DFT results

compound  space group  method  remark  result
La2PtN2  I4/mmm  r²SCAN  -  energy above the ground-state hull 0.0 meV/atom; cohesion energy 6.06 eV per atom; total density of states (TDOS) at EF 0.03 per eV per atom; γ_bare 0.35 mJ/(mol K²); mass per unit volume 9.31 g/cm³; spin-orbit-corrected formation energy per atom -1.423 eV per atom
Ba2Mg4InGe3  P-4m2  r²SCAN  -  energy above the ground-state hull 41 meV/atom; cohesion energy 3.00 eV per atom; total density of states (TDOS) at EF 0.29 per eV per atom; γ_bare 6.9 mJ/(mol K²); mass per unit volume 4.55 g/cm³
Pd2Hg5  P4/mbm  r²SCAN  -  energy above the ground-state hull 55 meV/atom; cohesion energy 1.61 eV per atom; total density of states (TDOS) at EF 0.42 per eV per atom; γ_bare 6.93 mJ/(mol K²); mass per unit volume 14.23 g/cm³; spin-orbit-corrected formation energy per atom -0.137 eV per atom
Ti3GeN  Cmcm  r²SCAN  -  energy above the ground-state hull 0.0 meV/atom; cohesion energy 5.81 eV per atom; total density of states (TDOS) at EF 0.47 per eV per atom; γ_bare 5.60 mJ/(mol K²); mass per unit volume 5.72 g/cm³
CoMnSe4  P2/m  r2SCAN+rVV10  -  energy above the ground-state hull 45 meV/atom; cohesion energy 3.69 eV per atom; total density of states (TDOS) at EF 0.42 per eV per atom; γ_bare 5.94 mJ/(mol K²); mass per unit volume 6.18 g/cm³
NiPd2B  Pmma  r²SCAN  -  energy above the ground-state hull 98 meV/atom; cohesion energy 4.92 eV per atom; total density of states (TDOS) at EF 0.44 per eV per atom; γ_bare 4.16 mJ/(mol K²); mass per unit volume 10.14 g/cm³
Y3IrPdAgIn3  P-6  r²SCAN  -  energy above the ground-state hull 0.0 meV/atom; cohesion energy 4.50 eV per atom; total density of states (TDOS) at EF 0.54 per eV per atom; γ_bare 11.34 mJ/(mol K²); mass per unit volume 8.52 g/cm³; spin-orbit-corrected formation energy per atom -0.756 eV per atom
La5PtAu2  Pbam  r²SCAN  -  energy above the ground-state hull 43 meV/atom; cohesion energy 4.79 eV per atom; total density of states (TDOS) at EF 1.17 per eV per atom; γ_bare 22.00 mJ/(mol K²); mass per unit volume 8.94 g/cm³; spin-orbit-corrected formation energy per atom -0.782 eV per atom
Sc4W2Ge3C3  C2/c  r²SCAN  -  energy above the ground-state hull 0.0 meV/atom; cohesion energy 6.20 eV per atom; total density of states (TDOS) at EF 0.29 per eV per atom; γ_bare 8.2 mJ/(mol K²); mass per unit volume 7.42 g/cm³; spin-orbit-corrected formation energy per atom -0.647 eV per atom
Ba2Au  C2/m  r2SCAN+rVV10  -  energy above the ground-state hull 5 meV/atom; cohesion energy 3.28 eV per atom; total density of states (TDOS) at EF 0.99 per eV per atom; γ_bare 6.96 mJ/(mol K²); mass per unit volume 6.06 g/cm³; spin-orbit-corrected formation energy per atom -0.522 eV per atom
Ho2Ni2Sn  P4/mbm  r²SCAN  4f levels left out  energy above the ground-state hull 20 meV/atom; total density of states (TDOS) at EF 0.54 per eV per atom; γ_bare 6.40 mJ/(mol K²); mass per unit volume 9.78 g/cm³; spin-orbit-corrected formation energy per atom -0.615 eV per atom
LaAuSn  P63mc  r²SCAN  -  energy above the ground-state hull 0.0 meV/atom; cohesion energy 4.49 eV per atom; total density of states (TDOS) at EF 0.11 per eV per atom; γ_bare 0.78 mJ/(mol K²); mass per unit volume 9.53 g/cm³; spin-orbit-corrected formation energy per atom -0.972 eV per atom
Zr2TiNi2Pd2As4  Pm  r²SCAN  -  energy above the ground-state hull 25 meV/atom; cohesion energy 4.94 eV per atom; total density of states (TDOS) at EF 0.14 per eV per atom; γ_bare 3.5 mJ/(mol K²); mass per unit volume 7.85 g/cm³
MnAuAsO  P4/nmm  r²SCAN  -  energy above the ground-state hull 283 meV/atom; cohesion energy 3.79 eV per atom; total density of states (TDOS) at EF 0.40 per eV per atom; γ_bare 3.80 mJ/(mol K²); mass per unit volume 7.65 g/cm³; spin-orbit-corrected formation energy per atom -0.713 eV per atom
Ru2GaSn  Fm-3m  r²SCAN  -  energy above the ground-state hull 20 meV/atom; cohesion energy 4.88 eV per atom; total density of states (TDOS) at EF 0.31 per eV per atom; γ_bare 2.92 mJ/(mol K²); mass per unit volume 10.84 g/cm³; spin-orbit-corrected formation energy per atom -0.203 eV per atom
YZrCo2  Amm2  r²SCAN  -  energy above the ground-state hull 153 meV/atom; cohesion energy 4.88 eV per atom; total density of states (TDOS) at EF 0.54 per eV per atom; γ_bare 5.04 mJ/(mol K²); mass per unit volume 6.61 g/cm³